Calculations on YTeO3(NO3) in Cmce with r2SCAN and r2SCAN+rVV10 yield an electronic permittivity of 3.30, an ionic permittivity of 6.16, a refractive index of 1.82, a birefringence of 0.070, a reflectance below the gap of 0.084 and an electronic polarisability of 13.3 Å³ per formula unit.
Experimentally, PbS (Fm-3m) has an electronic permittivity of 17 (298 K) and a refractive index of 3.91. Experimentally, PbS (phase not stated) has a zone-centre LO phonon of 26.3 meV (4.2 K, tunnel diode conductance). Calculations on lead(II) sulfide (PbS) in Cmcm with r2SCAN and r2SCAN+rVV10 yield an electronic permittivity of 12.1, a refractive index of 3.48, a birefringence of 0.662, a reflectance below the gap of 0.306, an electronic polarisability of 9.70 Å³ per formula unit and a highest polar longitudinal frequency of 269 cm-1.
With hybrid DFT (HSE06), we obtain for Zn2FeV3O8 in R-3m an electronic permittivity of 4.76, a refractive index of 2.18, a birefringence of 0.010, a reflectance below the gap of 0.138 and an electronic polarisability of 19.8 Å³ per formula unit.
With r2SCAN and HSE06, we obtain for CdRhF6 in R-3 an electronic permittivity of 2.73, an ionic permittivity of 3.05, a refractive index of 1.65, a birefringence of 0.035, a reflectance below the gap of 0.060 and an electronic polarisability of 9.55 Å³ per formula unit.
With DFT (r2SCAN), we obtain for BiAlTeO6 in P312 an electronic permittivity of 4.43, an ionic permittivity of 18.1, a refractive index of 2.10, a birefringence of 0.038, a reflectance below the gap of 0.126 and an electronic polarisability of 14.3 Å³ per formula unit.
Calculations on CsRb2SiF7 in P4/mbm with DFT (r2SCAN) yield an electronic permittivity of 2.07, an ionic permittivity of 4.43, a refractive index of 1.44, a birefringence of 0.011, a reflectance below the gap of 0.032 and an electronic polarisability of 11.9 Å³ per formula unit.
With hybrid DFT (HSE06), we obtain for BiO(NO3) in Pcca an electronic permittivity of 4.28, a refractive index of 2.07, a birefringence of 0.013, a reflectance below the gap of 0.121 and an electronic polarisability of 9.14 Å³ per formula unit.
Calculations on CeHf7O16 in P1 with hybrid DFT (HSE06) yield an electronic permittivity of 4.57, a lowest optical vibration at Γ of 95 cm⁻¹ and a highest vibration at Γ, with the longitudinal shift of 778 cm⁻¹.
When Ga2S3 (β, monoclinic, Cc) is measured, the size of the birefringence is 0.0239 (single crystal). When Ga2S3 (γ, F-43m) is measured, the electronic permittivity is 5.8 (298 K, infrared reflectivity). With DFT (r2SCAN), we obtain for Ga2S3 in Imm2 an electronic permittivity of 5.47, an ionic permittivity of 3.51, a refractive index of 2.34, a birefringence of 0.055, a reflectance below the gap of 0.161 and an electronic polarisability of 15.7 Å³ per formula unit.
With r2SCAN+rVV10 and HSE06, we obtain for potassium hexabromoosmate(IV) (K2OsBr6) in I4/mmm (remark: has imaginary modes) an electronic permittivity of 3.94, a refractive index of 1.99, a birefringence of 0.090, a reflectance below the gap of 0.109, an electronic polarisability of 31.7 Å³ per formula unit and a highest polar longitudinal frequency of 250 cm-1.
With PBE+D3, we obtain for SrGa2O4 in P21/c an electronic permittivity of 3.42.
Calculations on TbNi(SO4)(OH)3 in P2_12_12_1 with hybrid DFT (HSE06) yield an electronic permittivity of 2.80, a refractive index of 1.67, a birefringence of 0.031, a reflectance below the gap of 0.063 and an electronic polarisability of 12.0 Å³ per formula unit.